When 8-manganese tetraphosphide (space group C2/c) is calculated with DFT (r2SCAN), the net moment per formula unit is 0.00 μB.
We ran rev-vdW-DF2 on K2Y2S3 (space group R-3m) and found that its net moment per formula unit is 0.00 μB.
We ran rMS-RPBEl on Fe₆GaAl (space group P4/mmm) and found that its net moment per formula unit is 14.16 μB.
We ran DFT (r2SCAN) on LaIr₃O₆ (space group C2/m) and found that its net moment per formula unit is 0.00 μB.
When chlorine nitrate (space group P2₁) is calculated with rev-vdW-DF2, the net moment per formula unit is 0.00 μB.
We ran hybrid DFT (HSE06) on Sm6Zn2CuAl3 (space group Cmmm) (remark: another spin order may be lower) and found that its net moment per formula unit is 34.13 μB.
When La₂YGe₂ (space group P4/mbm) is calculated with DFT (r2SCAN), the net moment per formula unit is 0.97 μB.
When CoNiCu₂ (space group Pmm2) is calculated with DFT (PBE) (remark: another spin order may be lower), the net moment per formula unit is 2.01 μB.
When La₂Mn₂Si₂C (space group C2/m) is calculated with DFT (PBE), the net moment per formula unit is 0.00 μB.
We ran TASK on PbFCl-type NdSeF (remark: other calculations of this phase find no net moment) and found that its net moment per formula unit is 3.0 μB.
When Gd4Cu2O (space group I4/mmm) is calculated with DFT (r2SCAN), the net moment per formula unit is 0.00 μB.
When Hf₃FeB₇ (space group Cmcm) is calculated with DFT (r2SCAN), the net moment per formula unit is 0.00 μB.
When Co₂CuAl₂ (space group I4/mmm) is calculated with DFT (r2SCAN) (remark: another spin order may be lower), the net moment per formula unit is 2.72 μB.
We ran BEEF-vdW on HfNbMn₃Ge₄ (space group Fmm2) (remark: another spin order may be lower) and found that its net moment per formula unit is 5.19 μB.
When ScNb₂Os₄Al (space group P4/mmm) is calculated with DFT (r2SCAN), the net moment per formula unit is 0.00 μB.
When Nb₂CoPd₅ (space group P4̄m2) is calculated with DFT (r2SCAN), the net moment per formula unit is 0.00 μB.